DFT results

monoclinic LiZrO5P (C2/c) by r²SCAN → quadrupole coupling size (Zr) 72.4 MHz, highest NQR line (Zr) 21.4 MHz, field gradient Vzz (P) 0.69 ×10²¹ V/m², field gradient's asymmetry (P) 0.54
rhombohedral Ti3N (R-3c) by r²SCAN → quadrupole coupling size (N) 0.152 MHz, highest NQR line (N) 0.114 MHz
orthorhombic AlIn2Pt2PdTi3 (Amm2) by r²SCAN → quadrupole coupling size (In) 153 MHz, highest NQR line (In) 25.4 MHz, field gradient Vzz (Al) 1.55 ×10²¹ V/m², field gradient's asymmetry (Al) 0.57, quadrupole coupling size (Al) 5.48 MHz, highest NQR line (Al) 1.56 MHz
BaLuFe4O7 (P21) by r2SCAN+U → quadrupole coupling size (Lu) 441 MHz, highest NQR line (Lu) 92.2 MHz
orthorhombic Zn2PtMg (Pmmn) by r²SCAN → quadrupole coupling size (Zn) 7.25 MHz, highest NQR line (Zn) 2.03 MHz
ReHCl6 (P-1) by r2SCAN+rVV10 → quadrupole coupling size (H) 0.036 MHz, highest NQR line (H) 0.030 MHz
C14H28N4O18S2V2 (P-1) by r2SCAN+rVV10 → quadrupole coupling size (S) 5.20 MHz, highest NQR line (S) 2.66 MHz
monoclinic LaBaSb2Te6 (P2_1/c) by r2SCAN+rVV10 → quadrupole coupling size (La) 16.7 MHz, highest NQR line (La) 3.38 MHz
LaMoO4Cl (C2/m) by r²SCAN → quadrupole coupling size (Mo) 3.83 MHz, highest NQR line (Mo) 1.14 MHz, field gradient Vzz (Cl) 2.70 ×10²¹ V/m², field gradient's asymmetry (Cl) 0.34, quadrupole coupling size (Cl) 5.33 MHz, highest NQR line (Cl) 2.72 MHz
monoclinic TaSrF7 (P2_1/m) by r²SCAN → quadrupole coupling size (Ta) 643 MHz, highest NQR line (Ta) 137 MHz
hexagonal Au3Cu2Sr (P6/mmm) by r²SCAN → quadrupole coupling size (Cu) 19.4 MHz, highest NQR line (Cu) 9.68 MHz
Pd2Pt7CuSb2 (Cmmm) by r²SCAN → quadrupole coupling size (Cu) 6.34 MHz, highest NQR line (Cu) 3.29 MHz, field gradient Vzz (Sb) -2.08 ×10²¹ V/m², field gradient's asymmetry (Sb) 0.46, quadrupole coupling size (Sb) 27.4 MHz, highest NQR line (Sb) 7.90 MHz